DFT results

## ZrFe2Co4P4 [Amm2]
r²SCAN results
unit cell volume: 250.1 Å³
number of atoms in the cell: 22

## La3Zn2Ga9 [Immm]
r²SCAN results
volume of the unit cell (28 atoms): 565.0 Å³
volume per atom: 20.18 Å³

## MgZn2O3 [Cm]
SevenNet-0 (machine-learned potential) results
cell volume V: 296.3 Å³
number of formula units Z: 4

## Sc2RhAu2 [I4/mmm]
r²SCAN results
unit cell volume (10 atoms): 177.3 Å³